[r²SCAN] HfTiFe₂Sb₂ (P-4m2): unit cell volume = 111.8 Å³, number of atoms in the cell = 6